{"compound": "ordered MgS0.8Te0.2", "space_group": "I-4m2", "method": "PBE0-1/3", "unit cell volume (20 atoms) [Å³]": 489.0}
{"compound": "tetragonal AIS", "method": "r2SCAN+rVV10", "unit cell volume (16 atoms) [Å³]": 387.8, "volume per atom [Å³]": 24.24}
{"compound": "V12Mo2SiGe", "space_group": "Fm-3", "method": "PBEsol", "unit cell volume (64 atoms) [Å³]": 853.7, "volume per atom [Å³]": 13.34}
{"compound": "Ba2IrPdGa6", "space_group": "R-3m", "method": "r2SCAN", "volume of the unit cell (hexagonal axes) [Å³]": 671.4, "number of atoms in the cell": 30}
{"compound": "mercuric telluride", "space_group": "F-43m", "method": "SevenNet-0 (machine-learned potential)", "unit cell volume [Å³]": 296.1, "number of atoms in the cell": 8}
{"compound": "LiBe2BS4", "space_group": "Pc", "method": "PBE", "unit cell volume (Z = 2) [Å³]": 236.0}
{"compound": "La12H(NH)(NH2)3As10", "space_group": "P1", "method": "r2SCAN+D4", "volume of the conventional unit cell [Å³]": 736.8, "number of atoms in the cell": 34, "volume per atom [Å³]": 21.67}
{"compound": "Si5GeN8", "space_group": "Cc", "method": "CHGNet 0.3.0 (machine-learned potential)", "cell volume [Å³]": 614.2, "number of formula units Z": 4, "volume per atom [Å³]": 10.97}
{"compound": "Ba5AsI5", "space_group": "C2/m", "method": "r2SCAN+rVV10", "unit cell volume [Å³]": 967.8, "number of atoms in the cell": 22}
{"compound": "B6C", "space_group": "R-3m", "method": "rev-vdW-DF2", "unit cell volume (hexagonal axes) [Å³]": 324.5, "number of atoms in the cell": 42}
{"compound": "CaSn2Se4F2", "space_group": "R-3m", "method": "r2SCAN", "unit-cell volume (hexagonal axes) [Å³]": 1252, "number of atoms in the cell": 54}
{"compound": "Na6S5O", "space_group": "P31m", "method": "r2SCAN", "unit cell volume (Z = 1) [Å³]": 252.2, "volume per atom [Å³]": 21.01}
{"compound": "CuCd(SeO3)2", "space_group": "P21/c", "method": "PBE", "cell volume [Å³]": 646.0, "number of atoms in the cell": 40}
{"compound": "MgCd5Se2Te4", "space_group": "P3m1", "method": "r2SCAN", "unit cell volume [Å³]": 393.7, "number of atoms in the cell": 12, "volume per atom [Å³]": 32.81}
{"compound": "MgZrCu", "space_group": "P4/nmm", "method": "PBEsol", "unit cell volume (6 atoms) [Å³]": 109.5, "volume per atom [Å³]": 18.26}
{"compound": "ordered Ge0.5Si0.5O2", "space_group": "Cmmm", "method": "PBEsol", "volume of the conventional unit cell (12 atoms) [Å³]": 103.4}
{"compound": "CsAgSnCl6", "space_group": "P312", "method": "MACE-MPA-0 (machine-learned potential)", "unit-cell volume (9 atoms) [Å³]": 328.7}
{"compound": "MnTaWO6", "space_group": "P42nm", "method": "r2SCAN+U", "unit cell volume (Z = 2) [Å³]": 210.1}
{"compound": "Si5H8Cl4", "space_group": "I-4", "method": "r2SCAN+rVV10", "cell volume V [Å³]": 569.5, "number of formula units Z": 2}
{"compound": "CrB-type CuZr", "method": "PET-MAD-S 1.6 (machine-learned potential)", "volume of the unit cell (8 atoms) [Å³]": 140.2}
{"compound": "Se2S", "space_group": "C2", "method": "HSE06+D3", "cell volume V (6 atoms) [Å³]": 175.3}
{"compound": "B2 RuGa", "space_group": "Pm-3m", "method": "r2SCAN+D4", "volume of the unit cell (Z = 1) [Å³]": 26.74, "volume per atom [Å³]": 13.37}
{"compound": "KBaSb", "space_group": "P4/nmm", "method": "PET-OMat-S (machine-learned potential)", "volume of the unit cell [Å³]": 301.4, "number of formula units Z": 2, "volume per atom [Å³]": 50.24}
{"compound": "Si9O17Te", "space_group": "P21", "method": "r2SCAN", "volume of the conventional unit cell (Z = 2) [Å³]": 833.8}
{"compound": "SrNbO3", "space_group": "Pnma", "method": "r2SCAN", "conventional cell volume [Å³]": 261.6, "number of atoms in the cell": 20}
{"compound": "C14H16N2O6", "space_group": "P-1", "method": "PET-MAD-S 1.6+D3(BJ) (machine-learned potential)", "cell volume (Z = 1) [Å³]": 323.6}
{"compound": "ordered CdSe0.5Te0.5", "space_group": "P3m1", "method": "PBE", "unit cell volume (4 atoms) [Å³]": 132.5, "volume per atom [Å³]": 33.13}
{"compound": "SrMg5Bi4", "space_group": "P-3m1", "method": "PET-OMat-S+D3(BJ) (machine-learned potential)", "conventional cell volume [Å³]": 292.2, "number of atoms in the cell": 10}
{"compound": "wurtzite boron nitride", "method": "PBE", "cell volume V (Z = 2) [Å³]": 23.87}
{"compound": "SrAg2GaAl", "space_group": "Imm2", "method": "PBEsol", "unit cell volume (10 atoms) [Å³]": 214.5}
{"compound": "KLi6TaO6", "space_group": "R-3m", "method": "HSE06", "unit-cell volume (hexagonal axes) [Å³]": 417.5, "number of formula units Z": 3, "volume per atom [Å³]": 9.940}
{"compound": "RuWCN", "space_group": "P-6m2", "method": "PBEsol", "unit cell volume (Z = 2) [Å³]": 80.11}